First-principles data

At the DD-r2SCANH with spin-orbit coupling level, arsenopyrite-type RuSbS shows an excess of the least direct gap over the band gap by DD-r2SCANH of 0.13 eV.

According to TM, Ni2CoCuIn2 (space group P3m1) (+1.5% biaxial strain in the (0001) plane) has a density of states within about 0.2 eV of the Fermi level of 0.548 states/eV per atom, a spin polarisation near the Fermi level of -16.28 % and a largest spin moment on one atom of 1.158 μB.